Computed values

petedunnite (CaZnSi2O6), at 600 K by r2SCAN -> 50% thermal conductivity accumulation frequency at 100 nm grain size 115 1/cm, 90% thermal conductivity accumulation frequency at 100 nm grain size 529 1/cm
Li4Sr3Si2N6 (#12), at 600 K by r2SCAN -> 50% thermal conductivity accumulation frequency at 100 nm grain size 93 1/cm, 90% thermal conductivity accumulation frequency at 100 nm grain size 565 1/cm
GaCrWO6 (P42nm), at 300 K by r2SCAN+U -> 50% thermal conductivity accumulation frequency at 100 nm grain size 101 1/cm, 90% thermal conductivity accumulation frequency at 100 nm grain size 259 1/cm
chondrodite Mg5Si2O8F2, at 600 K by r2SCAN -> 50% thermal conductivity accumulation frequency at 100 nm grain size 113 1/cm, 90% thermal conductivity accumulation frequency at 100 nm grain size 278 1/cm
BaSiP2 (#15), at 300 K by r2SCAN+rVV10 -> 50% thermal conductivity accumulation frequency at 100 nm grain size 71 1/cm, 90% thermal conductivity accumulation frequency at 100 nm grain size 415 1/cm
BaCaZnSb2 (#36), at 600 K by r2SCAN+rVV10 -> 50% thermal conductivity accumulation frequency at 100 nm grain size 51 1/cm, 90% thermal conductivity accumulation frequency at 100 nm grain size 119 1/cm
orthorhombic perovskite NaCoF3, at 300 K by r2SCAN+U -> 50% thermal conductivity accumulation frequency at 100 nm grain size 74 1/cm, 90% thermal conductivity accumulation frequency at 100 nm grain size 338 1/cm
SrCa8As6 (R-3), at 300 K by r2SCAN+rVV10 -> 50% thermal conductivity accumulation frequency at 100 nm grain size 56 1/cm, 90% thermal conductivity accumulation frequency at 100 nm grain size 129 1/cm
Mg2Zn3SeS4 (#119), at 300 K by r2SCAN -> 50% thermal conductivity accumulation frequency at 100 nm grain size 72 1/cm, 90% thermal conductivity accumulation frequency at 100 nm grain size 138 1/cm
α-RuP4 (P21/c), at 600 K by r2SCAN -> 50% thermal conductivity accumulation frequency at 100 nm grain size 121 1/cm, 90% thermal conductivity accumulation frequency at 100 nm grain size 245 1/cm
Li2GeF6 (P321), at 300 K by r2SCAN -> 50% thermal conductivity accumulation frequency at 100 nm grain size 61 1/cm, 90% thermal conductivity accumulation frequency at 100 nm grain size 120 1/cm
Ba3In2P4 (#58), at 600 K by r2SCAN+rVV10 -> 50% thermal conductivity accumulation frequency at 100 nm grain size 43 1/cm, 90% thermal conductivity accumulation frequency at 100 nm grain size 100 1/cm
AgSiF5 (#15), at 300 K by r2SCAN -> 50% thermal conductivity accumulation frequency at 100 nm grain size 258 1/cm, 90% thermal conductivity accumulation frequency at 100 nm grain size 542 1/cm
Co2AlO4 (#74), at 600 K by r2SCAN+U -> 50% thermal conductivity accumulation frequency at 100 nm grain size 133 1/cm, 90% thermal conductivity accumulation frequency at 100 nm grain size 347 1/cm
double perovskite Sr2YBiO6, at 300 K by r2SCAN -> 50% thermal conductivity accumulation frequency at 100 nm grain size 64 1/cm, 90% thermal conductivity accumulation frequency at 100 nm grain size 191 1/cm
wurtz-stannite Li2CdSiS4, at 300 K by r2SCAN -> 50% thermal conductivity accumulation frequency at 100 nm grain size 46 1/cm, 90% thermal conductivity accumulation frequency at 100 nm grain size 147 1/cm